With DFT-LDA, we obtain for the potassium sodium phosphide K2NaP (space group P6_3mc, #186) a conventional cell volume (8 atoms) of 232.6 Å³ and a volume per atom of 29.07 Å³.
Calculations on Y2Ir2ZnAl intermetallic (space group Ibam, #72) with r²SCAN yield a conventional cell volume of 463.4 Å³ and a number of atoms in the cell of 24.
Calculations on NiAs-type PtSn (space group P6_3/mmc, #194) with PET-MAD-S 1.6 (machine-learned potential) yield a conventional cell volume of 81.04 Å³ and a number of formula units Z of 2.
With r²SCAN, we obtain for titanium mononitride (space group P6_3/mmc, #194) a conventional cell volume of 76.88 Å³ and a number of atoms in the cell of 8.
With GGA-PBEsol, we obtain for the potassium sodium copper chloride K3NaCuCl6 (space group R-3m, #166) a conventional cell volume (hexagonal axes) of 909.3 Å³, a number of formula units Z of 3 and a volume per atom of 27.56 Å³.
With PET-OMat-S (machine-learned potential), we obtain for Sc4PtAg3 intermetallic (space group P4/mmm, #123) a conventional cell volume (Z = 1) of 158.0 Å³ and a volume per atom of 19.75 Å³.
With PET-MAD-S 1.6 (machine-learned potential), we obtain for Al5N2As3 (space group R3m, #160) a conventional cell volume (hexagonal axes, 30 atoms) of 522.3 Å³.
Calculations on VSi (space group P213) with r²SCAN yield a conventional cell volume (8 atoms) of 104.6 Å³.
With GGA-PBE, we obtain for K2PdC2 (space group P-3m1) a conventional cell volume of 123.8 Å³ and a number of formula units Z of 1.
Calculations on Ru6ZnGaSn4 intermetallic (space group P6/mmm, #191) with MACE-MPA-0 (machine-learned potential) yield a conventional cell volume of 226.4 Å³ and a number of atoms in the cell of 12.
Calculations on Li3BiO3 (space group P-3) with HSE yield a conventional cell volume of 223.0 Å³ and a number of atoms in the cell of 14.
With r2SCAN+SOC, we obtain for Sr2AuSn intermetallic (space group Amm2, #38) a conventional cell volume of 260.9 Å³ and a number of atoms in the cell of 8.
Calculations on the scandium hafnium gallium germanide ScHfGaGe3 (space group Amm2, #38) with r²SCAN yield a conventional cell volume (12 atoms) of 215.0 Å³.
Calculations on Cu3PSe2S2 (space group Pmn21) with HSE yield a conventional cell volume of 306.2 Å³ and a number of atoms in the cell of 16.
With r²SCAN, we obtain for cubic Laves phase MgZn2 a conventional cell volume (24 atoms) of 385.9 Å³.
Calculations on Mo2S3Se (space group R3m, #160) with GFN1-xTB (tight binding) (remark: doubtful: it relaxed to a cell whose proportions differ from the given one's by over 8%) yield a conventional cell volume (hexagonal axes) of 328.4 Å³ and a number of formula units Z of 3.
Calculations on CuCd2NpO6 (space group C2/m) with r²SCAN yield a conventional cell volume (Z = 2) of 262.8 Å³.
Calculations on RbKPd (space group Fmmm) with r²SCAN yield a conventional cell volume of 872.9 Å³ and a number of atoms in the cell of 24.
With r²SCAN, we obtain for LiCo3Ga4 intermetallic (space group Pmmm, #47) a conventional cell volume of 96.96 Å³, a number of atoms in the cell of 8 and a volume per atom of 12.12 Å³.
Calculations on rock-salt tantalum monocarbide (space group Fm-3m, #225) with PET-OMat-S (machine-learned potential) yield a conventional cell volume (8 atoms) of 89.77 Å³ and a volume per atom of 11.22 Å³.
Calculations on the sodium niobium oxide NaNb2O5 (space group Cmmm, #65) with SevenNet-l3i5 (machine-learned potential) yield a conventional cell volume (Z = 2) of 205.1 Å³ and a volume per atom of 12.82 Å³.
Calculations on Rb2Co3Ni6In6Sn5 (space group R3m, #160) with r2SCAN+rVV10 yield a conventional cell volume (hexagonal axes) of 1473 Å³ and a number of formula units Z of 3.
With HSE, we obtain for RbSnInBr6 (space group P312) a conventional cell volume (Z = 1) of 361.8 Å³.
Calculations on the gadolinium iridium oxide Gd2IrO6 (space group P2/c, #13) with r²SCAN yield a conventional cell volume (36 atoms) of 466.9 Å³.